* Pt4Sn3SiS4 (P1): HSE06 (remark: doubtful: it includes the strain energy of another functional's geometry) ΔH_mix relative to PtSiS (Pca21) and PtSnS (Pca21) 33.96 meV per atom